First-principles data

MACE-MPA-0 (machine-learned potential) predicts that AlIn2O6Sc (space group P4/mmm) has a unit-cell volume (Z = 1) of 119.3 Å³.

r2SCAN+rVV10 predicts that vanadyl dibromide (space group Immm) has a unit cell volume (8 atoms) of 165.8 Å³.

PET-MAD-S 1.6 (machine-learned potential) predicts that ordered AlP0.5As0.5 (space group P3m1) has a unit cell volume of 86.93 Å³ and a number of atoms in the cell of 4.

revTPSS predicts that CsRb2Na3Bi2 (space group R-3m) has a unit-cell volume (hexagonal axes) of 1102 Å³ and a number of atoms in the cell of 24.

r2SCAN-L gives tellurobismuthite (bismuth(III) telluride) a cell volume V (hexagonal axes) of 556.6 Å³ and a number of formula units Z of 3.

LDA gives CuLi2Mg2 (space group R-3m) a cell volume (hexagonal axes, 15 atoms) of 242.1 Å³.

HSE06 gives As2CaMg2 (space group P-3m1) a unit-cell volume of 117.0 Å³, a number of atoms in the cell of 5 and a volume per atom of 23.40 Å³.

HSE06 gives AuCrPPt4 (space group P4/mmm) a unit cell volume (Z = 1) of 107.9 Å³.

HSE06 gives In2Rh (space group Fm-3m) a cell volume V (Z = 4) of 252.2 Å³.

r2SCAN+rVV10 gives Br2O3TeZn2 (space group Pccn) a cell volume V of 1281 Å³ and a number of formula units Z of 8.

r²SCAN gives F6FrMnRb (space group F-43m) a unit-cell volume of 700.0 Å³ and a number of atoms in the cell of 36.

vdW-DF-C09 gives Mg5S2Se2Te (space group R3m) a cell volume V (hexagonal axes) of 795.2 Å³, a number of formula units Z of 3 and a volume per atom of 26.51 Å³.

r²SCAN predicts that Tl2CdGeSe4 (space group I-42m) has a unit cell volume (Z = 2) of 446.1 Å³.

r2SCAN+rVV10 predicts that BiBO3 (space group P21/c) has a volume of the conventional unit cell of 256.8 Å³, a number of formula units Z of 4 and a volume per atom of 12.84 Å³.

PBEsol predicts that Al4SbAs3 (space group P-43m) has a cell volume of 195.5 Å³ and a number of formula units Z of 1.

r²SCAN gives BeO3Th (space group R3m) a unit cell volume (hexagonal axes) of 171.3 Å³ and a number of atoms in the cell of 15.

PBEsol predicts that AuPd4Sb (space group R-3m) has a cell volume (hexagonal axes, Z = 3) of 335.3 Å³.

r²SCAN predicts that AlK2NbO5 (space group P-6m2) has a unit cell volume (Z = 2) of 276.8 Å³ and a volume per atom of 15.38 Å³.

r2SCAN+rVV10 gives CdCu2P8 (space group C2/c) a cell volume (44 atoms) of 809.2 Å³.

HSE06 gives La2Ti4Pd3Rh (space group Amm2) a volume of the conventional unit cell of 409.8 Å³ and a number of atoms in the cell of 20.

MACE-MPA-0 (machine-learned potential) predicts that GeN4SiZn2 (space group P21) has a unit cell volume of 179.7 Å³ and a number of formula units Z of 2.

PBEsol predicts that copper(II) hexafluorotitanate (space group P-31c) has a unit cell volume of 193.6 Å³ and a number of atoms in the cell of 16.

MS2 gives LiRhSbSc (space group F-43m) a unit cell volume (16 atoms) of 260.8 Å³.

MS-PBEl gives As2Ga3N (space group P3m1) a volume of the conventional unit cell (Z = 1) of 115.3 Å³.